Simulation summary

| compound | symmetry | method | remark | ratio of bulk modulus to shear modulus | longitudinal acoustic velocity [km/s] | transverse wave speed c_T [km/s] | Debye velocity [km/s] | Debye temperature (Θ_D) [K] | minimal lattice thermal conductivity (k_min) [W/m·K] |
|---|---|---|---|---|---|---|---|---|---|
| BaSrNiCu | R3m | r²SCAN+rVV10 | metallic, and in good metals electrons carry most of the heat | 2.59 | 2.79 | 1.41 | 1.58 | 149 | 0.31 |
| Au2ZrGe | P4/mmm | r²SCAN | metallic, and in good metals electrons carry most of the heat | 3.39 | 3.84 | 1.76 | 1.99 | 224 | 0.59 |
| AgCuZnSnSe4 | I-4 | r²SCAN+rVV10 | - | 3.11 | 3.93 | 1.86 | 2.10 | 216 | 0.51 |
| Ta3Nb4Pd | Pmmm | r²SCAN | metallic, and in good metals electrons carry most of the heat | 3.50 | 4.70 | 2.14 | 2.41 | 276 | 0.74 |
| HfZr2NiRh2In3 | Amm2 | r²SCAN | metallic, and in good metals electrons carry most of the heat | 2.43 | 4.80 | 2.48 | 2.77 | 313 | 0.78 |
| Er(ClO4)3·H2O | P-1 | r²SCAN | - | 1.94 | 3.45 | 1.91 | 2.13 | 273 | 0.75 |
| V3Mn4Al | Pmmm | r²SCAN | metallic, and in good metals electrons carry most of the heat | 1.18 | 5.87 | 3.70 | 4.07 | 508 | 1.3 |
| Ba2Sn5Ge | I4mm | r²SCAN | metallic, and in good metals electrons carry most of the heat | 2.37 | 2.97 | 1.54 | 1.72 | 161 | 0.33 |